With r2SCAN, we obtain for HfZnAl (P-6m2) a shear modulus μ of 91.2 GPa, a Young's modulus of 220 GPa, a Poisson's ratio ν of 0.20, a volumetric mass density of 8.88 g/cc, a bulk modulus B of 124 GPa and a universal anisotropic index of 0.20. With r²SCAN+rVV10, we obtain for (NH4)2Zn(H2P2O7)2·2H2O (P-1) a shear modulus μ of 15.5 GPa, a Young's modulus of 38.5 GPa, a Poisson's ratio ν of 0.25, a volumetric mass density of 2.29 g/cc, a bulk modulus B of 22.4 GPa and a universal anisotropic index of 2.6. Calculations on LiAuS (Fddd) with r2SCAN yield a shear modulus μ of 13 GPa and a Young's modulus of 35 GPa. With r2SCAN, we obtain for Ba5(AsO4)3F apatite a shear modulus μ of 29 GPa and a Young's modulus of 75 GPa. Calculations on BaMg2Au (Cmcm) with r2SCAN yield a shear modulus μ of 17.9 GPa, a Young's modulus of 45.2 GPa, a Poisson's ratio ν of 0.26, a volumetric mass density of 5.58 g/cc, a bulk modulus B of 30.2 GPa and a universal anisotropic index of 0.82. Calculations on ZnCr2SnO6 (R3) with r²SCAN+U yield a shear modulus μ of 96.1 GPa, a Young's modulus of 250 GPa, a Poisson's ratio ν of 0.30, a volumetric mass density of 6.08 g/cc, a bulk modulus B of 204 GPa and a universal anisotropic index of 0.06. Calculations on Ta4FeP (P4/mcc) with r2SCAN yield a shear modulus μ of 118 GPa, a Young's modulus of 303 GPa, a Poisson's ratio ν of 0.28, a volumetric mass density of 14.4 g/cc, a bulk modulus B of 229 GPa and a universal anisotropic index of 0.01. Experiment gives Ta4FeP (P4/mcc) a density of 14.45 g/cm³ (Nb4CoSi type, X-ray density, X-ray diffraction). Calculations on HfTe (P4/nmm) with r²SCAN+rVV10 yield a shear modulus μ of 37.3 GPa, a Young's modulus of 91.0 GPa, a Poisson's ratio ν of 0.22, a volumetric mass density of 10.3 g/cc, a bulk modulus B of 38.2 GPa and a universal anisotropic index of 2.5. With r2SCAN, we obtain for Y3ZnAl (Cmcm) a shear modulus μ of 38.1 GPa, a Young's modulus of 93.8 GPa, a Poisson's ratio ν of 0.23, a volumetric mass density of 4.70 g/cc, a bulk modulus B of 57.9 GPa and a universal anisotropic index of 1.1. Calculations on Li3Cu2W4O16 (P1) with r²SCAN+U yield a shear modulus μ of 50 GPa and a Young's modulus of 127 GPa. Calculations on CoIr (Pmma) with r2SCAN yield a shear modulus μ of 124 GPa, a Young's modulus of 324 GPa, a Poisson's ratio ν of 0.30, a volumetric mass density of 16.5 g/cc, a bulk modulus B of 273 GPa and a universal anisotropic index of 0.12. With r2SCAN, we obtain for NiRh2Zn4 (I4/mmm) a shear modulus μ of 72.3 GPa, a Young's modulus of 188 GPa, a Poisson's ratio ν of 0.30, a volumetric mass density of 8.83 g/cc, a bulk modulus B of 155 GPa and a universal anisotropic index of 0.81.